BeZnTeSe (P1) was studied in HSE06, where its mean atomic volume equals 23 Å3/atom.

Hf3Ti2In (#65) (under 6 GPa) was studied in r2SCAN, where its mean atomic volume equals 19 Å3/atom.

Within r2SCAN, Mn2Fe5SiB2 (#127) is found to have a mean atomic volume of 10 Å3/atom.

Nb6Fe7 (#166) was studied in MEAM (force field), where its mean atomic volume equals 14 Å3/atom.